DFT (r2SCAN) gives YRh5In4 [P4/mmm] a V/N of 17.1 Å³/atom. r2SCAN+rVV10 gives Rb3InTh2Te6 [C2/m] a Th 5f electron count per atom (filled states) of 0.6, a mean energy of the filled thorium 5f states measured from the valence band edge of -1.87 eV, a Te 5s electron count per atom (filled states) of 1.7, a mean energy of the filled tellurium 5s states measured from the valence band edge of -10.75 eV, a Te 5p electron count per atom (filled states) of 4.7 and a mean energy of the filled tellurium 5p states measured from the valence band edge of -2.37 eV. DFT (PBEsol) predicts that tetragonal BaWO4 (started as C2/c) (remark: doubtful: a label or description may not fit the structure that was computed) has an E_form of -2.70 eV per atom. Measurements on it find a formation enthalpy of -407.7 kcal/mol (298 K). PET-MAD-S 1.6 (machine-learned potential) gives In2Al2NP3 [P3m1] a lowest optical phonon frequency at Γ (imaginary shown as negative) of 63.58 cm⁻¹. N12 predicts that Pd2CuIn [I4/mmm] has an E_form of -0.46 eV per atom. r2SCAN+U predicts that SrFe(AsO4)2 [C2/m] has a V_zz(Sr) of -9.73 ×10²¹ V/m², a η of the EFG at Sr of 0.21, an unsigned quadrupole coupling constant (QCC) of Sr of 71.7 MHz, a highest pure quadrupole resonance frequency of strontium of 11.9 MHz, a V_zz(Fe) of 1.35 ×10²¹ V/m² and a η of the EFG at Fe of 0.49. r2SCAN+SOC predicts that hole carriers in tetragonal KSbF6 [P42/mcm] (remark: The holes are so heavy that they may hop rather than move in bands, which the calculation assumes) has a maximum power factor per unit relaxation time (PF/τ) at 300 K of 8.3 ×10¹⁰ W/(m K² s), a maximum power factor per unit relaxation time (PF/τ) at 600 K of 7.8 ×10¹⁰ W/(m K² s) and a maximum power factor per unit relaxation time (PF/τ) at 900 K of 7.5 ×10¹⁰ W/(m K² s). DFT (r2SCAN) predicts that Fe5Co4Ge [R-3m] has a magnetic moment per atom of 2.00 μ_B/atom.